{"formula": "MgSiAsP", "sg": "No. 9", "case": "calculated at 300 K", "xc": "r²SCAN", "cubic anharmonic force as a percentage of the harmonic force at classical thermal displacements": 16, "four-phonon scattering as a percentage of all scattering of heat-carrying phonons": 6, "percentage contribution of tunneling to thermal conductivity": 0.00}
{"formula": "SrBr₂", "sg": "No. 62", "case": "calculated at 300 K", "xc": "r2SCAN+rVV10", "cubic anharmonic force as a percentage of the harmonic force at classical thermal displacements": 25, "four-phonon scattering as a percentage of all scattering of heat-carrying phonons": 8, "percentage contribution of tunneling to thermal conductivity": 7}
{"formula": "TlBiF₄", "sg": "No. 11", "xc": "r²SCAN", "calculated energy band gap [eV]": 4.21}
{"formula": "alpha-Ge", "case": "Si–Li defect pair (Si(Ge)–Liᵢ)", "xc": "r²SCAN", "association energy (positive = bound) for Si(Ge)⁰ + Liᵢ¹⁺ → (Si(Ge)-Liᵢ)¹⁺ [eV]": -0.02}
{"formula": "Y2Pd4CuSb3", "sg": "P-4m2", "xc": "r²SCAN", "bulk resistivity times mean free path along the axis where the product is largest [×10⁻¹⁶ Ω m²]": 24.1}
{"formula": "Pt3Mn4", "sg": "R3", "case": "at 20 GPa", "xc": "HSE12s", "remark": "not the ground state", "D(E) averaged from about 0.2 eV below to about 0.2 eV above EF [states/eV per atom]": 0.373, "spin polarization ratio near the Fermi energy [%]": -28.65, "highest spin moment of any atom [Bohr magnetons]": 4.382}
{"formula": "Ca₂PdO₄", "sg": "No. 55", "case": "calculated at 600 K", "xc": "r²SCAN", "50% thermal conductivity accumulation frequency at 100 nm grain size [cm⁻¹]": 133, "90% thermal conductivity accumulation frequency at 100 nm grain size [cm⁻¹]": 344}
{"formula": "Tm₂CO", "sg": "No. 15", "xc": "r²SCAN", "average volume per atom [Å3/atom]": 14.3}
{"formula": "Mg₂Pd₉Sn", "sg": "No. 123", "xc": "r²SCAN", "bare intraband plasma frequency ħω_p [eV]": 4.05, "minimum Drude plasma frequency over polarization directions [eV]": 3.59, "localised surface plasmon Q factor (−ε1/ε2) for 633 nm light": 0.34, "solar-weighted absorptance of an optically thick sample [%]": 34, "visible light transmission (VLT) through a 10 nm film [%]": 21, "hyperbolic bandwidth [eV]": 0.00}
{"formula": "RbNaInF₅", "sg": "No. 15", "xc": "r²SCAN", "energy above hull (E_hull) [meV/atom]": 43, "energy of cohesion [eV atom⁻¹]": 4.01, "calculated density [g/cm^3]": 3.70}
{"formula": "SmCuSn", "sg": "No. 194", "xc": "r²SCAN", "density of states at the Fermi level with spin-orbit coupling [per eV per atom]": 0.26}
{"formula": "TiTa6WP8", "sg": "Cmm2", "case": "(001) surface", "xc": "RPBE", "remark": "on the TiW side of (001), with the saddle 0.34 eV below the gas", "DFT-RPBE N₂ dissociation barrier starting from the gas-phase molecule [eV]": 0.00}
{"formula": "Np(OH)2Cl", "sg": "P21/m", "xc": "r²SCAN", "size of the spin moment per neptunium atom with spin-orbit interaction included [Bohr magnetons]": 3.35}
{"formula": "BaPt₂O₆", "sg": "No. 162", "xc": "r²SCAN", "electric field gradient Vzz at Ba [×10²¹ V/m²]": -9.65, "Ba quadrupolar asymmetry parameter ηQ": 0.00, "Ba quadrupolar coupling magnitude [MHz]": 55.1, "highest nuclear quadrupole resonance frequency of barium [MHz]": 27.5, "electric field gradient Vzz at O [×10²¹ V/m²]": -10.4, "O quadrupolar asymmetry parameter ηQ": 0.65}
{"formula": "CuTiS₂", "sg": "No. 160", "xc": "r²SCAN", "magnetization M [Bohr magnetons per atom]": 0.21}
{"formula": "Y₂ScSb₂", "sg": "No. 127", "xc": "r2SCAN+rVV10", "bulk elastic modulus [GPa]": 72}